crystal & space group & theory & remark & formation energy [eV/atom] & experiment \\
\hline
IrCuGa$_4$ & No. 97 & DFT-PBEsol & - & -0.25 & - \\
C$_{38}$H$_{52}$N$_2$Se$_2$ & No. 2 & MACE-MPA-0+D3(BJ) (machine-learned potential) & - & -0.19 & - \\
YGe$_2$TaO$_8$ & No. 119 & DFT-r2SCAN & - & -2.59 & - \\
In$_3$Sn & No. 139 & DFT-r2SCAN & - & 0.06 & - \\
Cd2Pb2BiAs3 & C2 & r2SCAN+rVV10 & - & 0.02 & - \\
BaAg$_6$Sn$_4$ & No. 187 & DFT-r2SCAN & - & -0.11 & - \\
KLiSO4 & Pna21 & DFT-r2SCAN & - & -2.05 & - \\
CdGeTeO6 & P312 & r2SCAN+D3(BJ) & doubtful: it includes the strain energy of another functional's geometry & -1.53 & - \\
Sb$_3$S$_2$ & No. 166 & WC & - & -0.15 & - \\
Ti3Pd2PtGe2Si & Amm2 & MS-B86bl & - & -0.86 & - \\
Pb2Hg2Se3Te & P3m1 & r2SCAN+rVV10 & - & -0.26 & - \\
Cu$_2$Au$_2$Te$_5$Se & No. 59 & DFT-r2SCAN & - & 0.00 & - \\
K$_4$PbO$_4$ & No. 2 & DFT-r2SCAN & - & -1.41 & - \\
Zr$_5$Nb$_2$ & No. 139 & DFT-r2SCAN & - & 0.07 & - \\
Nb3VCr2Co2 & Cmmm & r2SCAN-L & doubtful: it includes the strain energy of another functional's geometry & -0.02 & - \\
Y$_5$Pd$_2$Ga & No. 140 & DFT-r2SCAN & - & -0.64 & - \\
Ra$_2$BaCoO$_4$(O$_2$) & No. 15 & r2SCAN+U & - & -2.11 & - \\
ZnInAsSe & No. 31 & DFT-r2SCAN & - & -0.59 & - \\
Eu$_2$Au$_3$Al$_4$Si$_2$ & No. 65 & DFT-r2SCAN & - & -0.67 & - \\
kesterite Cu$_2$HgSnSe$_4$ & - & optB86b-vdW & doubtful: it includes the strain energy of another functional's geometry & -0.23 & - \\
HfTi$_5$Te$_{18}$ & No. 1 & PET-OMat-S (machine-learned potential) & doubtful: it includes the strain energy of another functional's geometry & -0.51 & - \\
Cu$_8$Ga & No. 139 & MACE-MPA-0 (machine-learned potential) & - & -0.05 & - \\
YGe$_3$ & No. 63 & DFT-HSE06 & - & -0.48 & - \\
Nb2RhTe4 & C2/m & DFT-r2SCAN & - & -0.49 & - \\
SiC & No. 194 & DFT-PBEsol & - & 0.43 & SiC (β, cubic, F-43m): formation enthalpy = -65.3 kJ/mol (298 K) \\
Er$_2$S$_3$ & No. 11 & DFT-r2SCAN & - & -2.39 & - \\
NaPuAsO & No. 129 & DFT-r2SCAN & - & -1.80 & - \\
In$_2$MoO$_5$ & No. 14 & r2SCAN+U & - & -1.90 & - \\
PbSnTe$_2$ & No. 166 & r2SCAN+rVV10 & - & -0.38 & - \\
Mo$_3$Co$_3$N & No. 227 & DFT-r2SCAN & - & -0.14 & - \\
Nb2SbO7F & Cmmm & DFT-r2SCAN & - & -2.52 & - \\
Nb$_2$Ru$_5$Ir & No. 55 & DFT-r2SCAN & - & -0.25 & - \\